Calculated properties

According to r²SCAN, Ga2Pd2La in P4/nmm (remark: elastically unstable) has an elastic constant (C11) of 152 GPa, an elastic constant (C12) of 66.5 GPa, an elastic constant (C13) of 100 GPa, an elastic constant (C33) of 130 GPa, an elastic constant (C44) of 24.5 GPa and an elastic constant (C66) of -4.1 GPa.